Computed values

orthorhombic La2Rh4Zn3 (Cmce)
functional: r2SCAN
magnetic moment: 0.00 μB/formula unit

tetragonal CdCu2Sm2 (P4/mbm)
functional: r2SCAN+rVV10
remark: 4f moments left out
total magnetic moment per formula unit: 0.00 μB

NbMo3Se2Te6 (P3m1)
functional: BEEF-vdW
remark: another spin order may be lower
magnetic moment: 0.54 μB per formula unit

Y2Zr2O7 (P1)
functional: r2SCAN
magnetic moment: 0.00 μB per formula unit

hexagonal Hf3Si5 (P-62m)
functional: r2SCAN
total spin moment per formula unit: 0.00 μB

trigonal Co3Fe3Pd2 (P3m1)
functional: SCAN+rVV10
remark: another spin order may be lower
magnetic moment per formula unit: 14.53 μB

monoclinic Ba24F24N7Rh (Cm)
functional: r2SCANh
net moment per formula unit: 0.00 μB

MnSb2F8 (P21/c)
functional: r2SCAN
remark: another spin order may be lower
net magnetic moment: 5.00 μB/formula unit

trigonal F6NiRu (P312)
functional: r2SCAN-L
remark: another spin order may be lower
net magnetic moment: 4.0 μB per formula unit

tetragonal CsIn2SbSe2 (P-4m2)
functional: r2SCAN+rVV10
net moment: 0.00 μB per formula unit

hexagonal Mn3O9RbV (P-6c2)
functional: PBE+U
remark: another spin order may be lower
magnetic moment: 9.00 μB per formula unit

HfTi4Ta (P6/mmm)
functional: r2SCAN
net moment: 0.00 μB/formula unit